{"formula": "(NH4)2NaCrF6", "sg": "Fm-3m", "xc": "r2SCAN+U", "N_V (300 K) [cm^-3]": 3.4e+21, "separation of the two highest valence bands in the VBM spin channel [eV]": 0.00, "splitting between the highest spin-up and highest spin-down valence states [eV]": 2.23}
{"formula": "Ir(110)/single-layer MoSe₂ contact", "xc": "r2SCAN+rVV10", "work of separation without relaxation [J/m^2]": 1.481, "height of the monolayer above the substrate surface [Å]": 2.327, "contact work function [eV]": 4.964}
{"formula": "PdS₄Sn", "sg": "P2/m, #10", "case": "2D slab, 2 ML", "xc": "HSE06+D3", "cleaving energy [J/m^2]": 0.28}
{"formula": "Cr₃Fe₃Ir₂N₂", "sg": "Fmmm, #69", "xc": "r2SCAN+rVV10", "remark": "doubtful: the run may have ended in a false, metastable or unconverged electronic or spin state", "mean density of states in a window of roughly ±0.4 eV centred on E_F [states/eV per atom]": 0.824, "spin polarisation of the electronic states near the Fermi level [%]": 8.13, "highest spin moment of any atom [μB]": 2.988}
{"formula": "Bi₇Cu₄S₁₂", "sg": "C2/m, #12", "xc": "r2SCAN", "Bi-6s N(E_F) per eV per Bi atom": 0.005, "Bi-6p N(E_F) per eV per Bi atom": 0.27, "Cu-3d N(E_F) per eV per Cu atom": 0.020, "S-3p N(E_F) per eV per S atom": 0.050}
{"formula": "hexagonal YGa₂(0001)/monoclinic V₂O₅(001) interface", "xc": "r2SCAN+rVV10", "minimum atom–atom distance between film and substrate [Å]": 2.19, "interface dipole barrier [eV]": -3.37}
{"formula": "Sr4MgRe2O12", "sg": "R-3m", "case": "holes", "xc": "HSE06+SOC", "(S²σ/τ)_max at T = 300 K [×10¹⁰ W/(m K² s)]": 25, "(S²σ/τ)_max at T = 600 K [×10¹⁰ W/(m K² s)]": 37, "(S²σ/τ)_max at T = 900 K [×10¹⁰ W/(m K² s)]": 41}
{"formula": "CCaTi", "sg": "P4/nmm, #129", "xc": "r2SCAN", "volume per atom [Å³ per atom]": 20.0}
{"formula": "HgSnBi2", "sg": "P42/mmc", "xc": "PET-OMat-S (machine-learned potential)", "remark": "doubtful: it relaxed to a cell whose proportions differ from the given one's by over 8%", "bulk modulus B_0 [GPa]": 45}
{"formula": "AlHfRh₄Zn₂", "sg": "P4/mmm, #123", "xc": "PBEsol+SOC", "plasma frequency along the a axis [eV]": 3.8, "c-axis plasma frequency [eV]": 4.0}
{"formula": "CoH₅Yb₂", "sg": "I4mm, #107", "xc": "HSE06", "calculated band gap [eV]": 0.73}
{"formula": "LaScIn", "sg": "P4/nmm", "xc": "r2SCAN", "elastic stiffness constant C11 [GPa]": 75.4, "elastic stiffness constant C12 [GPa]": 25.4, "elastic stiffness constant C13 [GPa]": 47.4, "elastic stiffness constant C33 [GPa]": 65.8, "elastic stiffness constant C44 [GPa]": 11.3, "elastic stiffness constant C66 [GPa]": 43.7}
{"formula": "NaO₈PrSe₂", "sg": "P1̄, #2", "case": "vacant sodium site (VNa), chemical potentials set by the host's decomposition products", "xc": "r2SCAN with HSE06 band edges", "remark": "further charges may be stable", "defect formation energy with E_F halfway between the VBM and CBM [eV]": 0.65}
{"formula": "cupric thiocyanate", "sg": "P1̄, #2", "xc": "r2SCAN+rVV10 and HSE06", "wavenumber of the most intense infrared band [cm⁻¹]": 2159, "intensity of the strongest infrared line [km/mol]": 2973, "total infrared intensity [km/mol]": 3354, "wavenumber of the highest-lying longitudinal polar phonon [cm⁻¹]": 2204}
{"formula": "crystalline HfNbC₂ on top of Al₂O₃", "xc": "r2SCAN with HSE06 band edges", "remark": "a learned potential made the glass; doubtful", "p-type Schottky barrier [eV]": 4.443}
{"formula": "Sr₂Si₂O₅(OH)₂·H₂O", "sg": "Fdd2, #43", "xc": "r2SCAN shifted to the HSE06 gap", "absorption threshold for vertical transitions at α = 1 μm⁻¹ [eV]": 7.29, "calculated optical absorption onset relative to E_g [eV]": 0.49, "absorption threshold for vertical transitions at α = 10 μm⁻¹ [eV]": 8.23, "direct absorption coefficient at 589 nm [per μm]": 0.00, "η_max of an ideal 0.5 μm thick solar cell (direct transitions only) [%]": 0.0}
{"formula": "BVO4", "sg": "I41/amd", "case": "on the lattice of BTaO4", "xc": "mBJ", "calculated smallest direct gap [eV]": 1.595}
{"formula": "R-3m CaCN2(01-12) on R-3m Bi2Se3(0001)", "xc": "r2SCAN+rVV10 with HSE06 band edges", "hole barrier from CaCN₂ into Bi₂Se₃ [eV]": 0.23}
{"formula": "AsTeZr₂", "sg": "P6₃/mmc, #194", "xc": "r2SCAN", "DOS at E_F [per eV per atom]": 0.42}
{"formula": "BeMgSe2", "sg": "I-42d", "xc": "r2SCAN", "calculated smallest direct gap [eV]": 3.259}
{"formula": "MnSe₃Zr", "sg": "P2₁/m, #11", "case": "300 K", "xc": "r2SCAN+rVV10", "intragrain lattice thermal conductivity along a for a grain size of 100 nm [W/mK]": 0.85, "intragrain lattice thermal conductivity along b for a grain size of 100 nm [W/mK]": 2.1, "c-axis κ_ph within one 100 nm crystallite [W/mK]": 1.1}
{"formula": "RuSiV", "sg": "I4mm, #107", "xc": "PET-OMat-S (machine-learned potential)", "min. optical phonon freq. at Γ (imag. as negative) [cm⁻¹]": 223.5}
{"formula": "ScInGe", "sg": "Cmcm", "xc": "HSE06", "calculated band gap [eV]": 0.00}
{"formula": "Hf₂N₄Zr", "sg": "Cmcm, #63", "xc": "HSE06+SOC", "σ/τ at zero doping and T = 600 K [×10¹⁸ per Ω m s]": 0.0059, "σ/τ at zero doping and T = 900 K [×10¹⁸ per Ω m s]": 0.11}
{"formula": "Sc₂SiTe₅Y₃", "sg": "C2/m, #12", "case": "-1.6% isotropic strain within the (010) plane", "xc": "HSE06", "calculated band gap [eV]": 0.00}
{"formula": "SrB2S4", "sg": "P21/c", "case": "N on S's site, site 4e at 0.47 0.2 0.06", "xc": "HSE06", "transition level ε(+1/0) measured from the VBM [eV]": 0.46, "transition level ε(+1/0) measured down from the CBM [eV]": 3.37, "transition level ε(0/−1) measured from the VBM [eV]": 0.69, "transition level ε(0/−1) measured down from the CBM [eV]": 3.13}
{"formula": "MgO₄V₂", "sg": "I4₁/a, #88", "case": "600 K", "xc": "r2SCAN+U", "a-axis lattice thermal conductivity [W/mK]": 15, "κ_ph ∥ b [W/mK]": 15, "lattice thermal conductivity κ_l in the c direction [W/mK]": 15}
{"formula": "MgPdZn11", "sg": "C2/m", "xc": "r2SCAN", "interband imaginary permittivity ε″ at 0.5 eV": 113, "interband imaginary permittivity ε″ at 0.75 eV": 98, "interband imaginary permittivity ε″ at 1 eV": 67, "interband imaginary permittivity ε″ at 1.25 eV": 49, "interband imaginary permittivity ε″ at 1.5 eV": 38, "interband imaginary permittivity ε″ at 2 eV": 25}
{"formula": "Sr2HgPb", "sg": "Fm-3m", "xc": "r2SCAN+rVV10", "volume per atom [Å³ per atom]": 32.5}
{"formula": "TlSe-type GaInSe₂", "case": "conduction electrons", "xc": "HSE06+SOC", "(S²σ/τ)_max at T = 300 K [×10¹⁰ W/(m K² s)]": 2.6, "(S²σ/τ)_max at T = 600 K [×10¹⁰ W/(m K² s)]": 9.6, "(S²σ/τ)_max at T = 900 K [×10¹⁰ W/(m K² s)]": 19}
{"formula": "ScRh on AlGaN2(0001)", "xc": "r2SCAN with HSE06 band edges", "remark": "this method failed its lab check", "n-type Schottky barrier [eV]": 1.32, "p-type Schottky barrier [eV]": 2.86}
{"formula": "BiFeIO₆", "sg": "P3̄1c, #163", "xc": "r2SCAN", "O NQCC (absolute value) [MHz]": 7.30, "position of the highest-frequency peak in the oxygen NQR spectrum [MHz]": 2.05}